DFT results

α-TiNBr (space group Pmmn), S on N's site, in equilibrium with the phases into which the crystal would decompose by r2SCAN+rVV10 with HSE06 band edges (remark: further charges may be stable) → formation energy at the VBM for charge state 0 1.26 eV
Li2MgSi (space group P-43m), Vac_Mg defect, 3c site (0, 0.5, 0.5), most favorable growth conditions for this defect by r2SCAN with HSE06 band edges → formation energy at the VBM for charge state 0 0.10 eV, formation energy at the VBM for charge state -1 0.11 eV, formation energy at the VBM for charge state -2 0.13 eV